Task: estimate the PBE+D3(BJ) result for WTaS3Se (P3m1).
Answer: volume of the conventional unit cell 112.1 Å³ and number of formula units Z 1

Q: What does DFT (PBEsol) give for Nb4Ag3 (P6/mmm)?
A: The volume of the unit cell is 120.8 Å³ and the number of formula units Z is 1.

Q: What does rev-vdW-DF2 give for BiSbSe3 (C2/m)?
A: The volume of the unit cell is 554.6 Å³ and the number of formula units Z is 4.

Q: What does r2SCAN meta-GGA give for TaNb3As2Sb2 (Cm)?
A: The volume of the unit cell is 309.4 Å³ and the number of atoms in the cell is 16.

Q: What does AM05 give for GeSiCSn (Cm)?
A: The unit cell volume (Z = 4) is 288.4 Å³.

Q: What does r2SCAN+D3(BJ) give for C2H3As (Cmc2_1)?
A: The unit cell volume (24 atoms) is 333.4 Å³.

Task: estimate the DFT (PBEsol) result for In7N3Sb2As2 (P1).
Answer: cell volume V 321.7 Å³ and number of atoms in the cell 14

Task: estimate the r2SCAN meta-GGA result for La2IrSi (Pmn2_1).
Answer: cell volume V (Z = 2) 202.2 Å³ and volume per atom 25.27 Å³

Q: What does r2SCAN meta-GGA give for CuCrO4 (Cmcm)?
A: The cell volume (24 atoms) is 278.9 Å³.

Q: What does DFT (PBEsol) give for SnGe2SiS8 (P-4)?
A: The unit cell volume is 288.6 Å³ and the number of formula units Z is 1.

Task: estimate the r2SCAN meta-GGA result for Y3Pt4Si4 (P-4m2).
Answer: unit cell volume 205.4 Å³ and number of atoms in the cell 11

Task: estimate the r2SCAN+rVV10 result for CaLaAsTe (R3m).
Answer: cell volume V (hexagonal axes, Z = 3) 369.4 Å³ and volume per atom 30.78 Å³